DFT results

[BEEF-vdW] Fe4Pt3Ag2 [C2/m]: density of states within about 0.2 eV of the Fermi level = 0.727 states/eV per atom, spin polarisation near the Fermi level = -59.69 %, largest spin moment on one atom = 2.901 μB
[BLYP] hexagonal VSe [P6_3/mmc, hexagonal] (remark: not the ground state): density of states within about 0.2 eV of the Fermi level = 0.636 states/eV per atom, mean Fermi velocity = 2.072 10⁵ m/s, spin polarisation near the Fermi level = 50.16 %, largest spin moment on one atom = 2.749 μB
[WC] hexagonal NbAg2 [P6/mmm, hexagonal]: density of states within about 0.2 eV of the Fermi level = 0.300 states/eV per atom, mean Fermi velocity = 5.312 10⁵ m/s
[HSEsol] monoclinic Mn5Fe [Cm, monoclinic], -0.8% biaxial strain in the (100) plane: density of states within about 0.2 eV of the Fermi level = 0.809 states/eV per atom
[DFT (r2SCAN)] monoclinic ordered Zr0.5Ti0.5SeTe [Pm, monoclinic], two-dimensional crystal, 1 layer (remark: doubtful): density of states within about 0.2 eV of the Fermi level = 0.203 states/eV per atom
[AM05] trigonal TaSi2C3 [P3m1, trigonal], -1% uniaxial strain along [0001]: density of states within about 0.2 eV of the Fermi level = 0.380 states/eV per atom, energy relative to the unstrained cell = 1.407 meV/atom, uniaxial stress, positive in tension = -4.035 GPa
[PBEsol+SOC] tetragonal CrFe2Pd2 [I4/mmm, tetragonal] (remark: doubtful: the result may owe much to the strain of another method's geometry): density of states within about 0.2 eV of the Fermi level = 1.015 states/eV per atom, largest spin moment on one atom = 2.556 μB
[DFT (r2SCAN)] CuInSn [R-3m], (11-20) surface, 6.7 Å film: density of states within about 0.2 eV of the Fermi level = 0.467 states/eV per atom
[DFT (PBEsol)] trigonal Hf3Co3Cu4 [P3m1, trigonal], on the lattice of Ti3Co3Cu4: density of states within about 0.2 eV of the Fermi level = 0.750 states/eV per atom, spin polarisation near the Fermi level = -37.64 %, largest spin moment on one atom = 1.588 μB
[DFT (r2SCAN)] tetragonal CaIrSn [P4/nmm, tetragonal], +1.5% biaxial strain in the (001) plane: density of states within about 0.2 eV of the Fermi level = 0.465 states/eV per atom, energy relative to the unstrained cell = 5.561 meV/atom, mean in-plane stress, positive in tension = 2.471 GPa
[DFT (LDA)] tetragonal SrMgLiSi2 [P4_2/mmc, tetragonal]: density of states within about 0.2 eV of the Fermi level = 0.243 states/eV per atom
[hybrid DFT (HSE06)] BaHfSb2 [R-3m]: density of states within about 0.2 eV of the Fermi level = 0.144 states/eV per atom, shear modulus (Hill average) = 29.66 GPa, Young's modulus (Hill average) = 75.04 GPa, elastic constant C11 = 87.63 GPa, elastic constant C12 = 26.56 GPa, elastic constant C13 = 40.06 GPa
[DFT (PBEsol)] MnCrB2 [Amm2], on the lattice of WCrB2: density of states within about 0.2 eV of the Fermi level = 0.703 states/eV per atom, mean Fermi velocity = 2.415 10⁵ m/s, spin polarisation near the Fermi level = 21.43 %, largest spin moment on one atom = 2.115 μB
[WC] hexagonal Co3Ag (11-20) [P-6m2, hexagonal], 7.7 Å film: density of states within about 0.2 eV of the Fermi level = 0.946 states/eV per atom, spin polarisation near the Fermi level = -68.83 %, largest spin moment on one atom = 1.852 μB
[rSCAN] Au3Ga2 [P-3m1]: density of states within about 0.2 eV of the Fermi level = 0.284 states/eV per atom
[hybrid DFT (HSE06)] monoclinic CoSn2Si2 [C2/m, monoclinic]: density of states within about 0.2 eV of the Fermi level = 0.338 states/eV per atom
[DFT (r2SCAN)] tetragonal Fe2MnB2 [P4/mbm, tetragonal]: density of states within about 0.2 eV of the Fermi level = 0.336 states/eV per atom, spin polarisation near the Fermi level = 50.04 %, largest spin moment on one atom = 2.959 μB
[DFT (r2SCAN)] tetragonal Rh5Pd [P4/mmm, tetragonal]: density of states within about 0.2 eV of the Fermi level = 1.450 states/eV per atom
[r²SCAN+D3(BJ)-ATM] orthorhombic Cu2In [Cmcm, orthorhombic], +0.5% biaxial strain in the (001) plane: density of states within about 0.2 eV of the Fermi level = 0.267 states/eV per atom, energy relative to the unstrained cell = 0.246 meV/atom, mean in-plane stress, positive in tension = 0.482 GPa
[hybrid DFT (HSE06)] cubic Sc2IrCu [Fm-3m, cubic], +0.8% biaxial strain in the (110) plane: density of states within about 0.2 eV of the Fermi level = 0.440 states/eV per atom, mean Fermi velocity = 5.791 10⁵ m/s, energy relative to the unstrained cell = 1.368 meV/atom, mean in-plane stress, positive in tension = 1.585 GPa
[hybrid DFT (HSE06)] TaAu [Cmme], at 5 GPa: density of states within about 0.2 eV of the Fermi level = 0.568 states/eV per atom, mean Fermi velocity = 5.617 10⁵ m/s
[DFT (PBEsol)] cubic NbNi2 [Fd-3m, cubic]: density of states within about 0.2 eV of the Fermi level = 1.693 states/eV per atom
[DFT (PBEsol)] W2MoGeC4 [P3m1], +1% biaxial strain in the (11-20) plane: density of states within about 0.2 eV of the Fermi level = 0.485 states/eV per atom, energy relative to the unstrained cell = 2.582 meV/atom, mean in-plane stress, positive in tension = 3.507 GPa
[SOGGA] tetragonal CrN [I4/m, tetragonal]: density of states within about 0.2 eV of the Fermi level = 0.825 states/eV per atom